First-principles data

With r2SCAN, we obtain for Ca$_3$Mg$_2$Ag$_3$ (No. 193) a volume of 25.0 Å³ per atom.

With r2SCAN+rVV10, we obtain for ordered BaI$_{0.5}$Cl$_{1.5}$ (No. 115) an energy above hull of 106 meV/atom, a cohesive energy of 4.36 eV/atom, a density of 3.90 g/cm³ and a formation energy with spin-orbit coupling of -2.713 eV/atom.

With HSE06, we obtain for Cs$_2$FeO$_4$ (No. 62) a sizes of the largest moments within atomic spheres (Fe) of 1.47 μB.

Calculations on the ZnSe(110)/LaRhO$_3$(001) interface with r2SCAN+rVV10 yield a work of separation of 1.59 J/m², a shortest distance across of 2.00 Å and an interface dipole of 0.405 eV.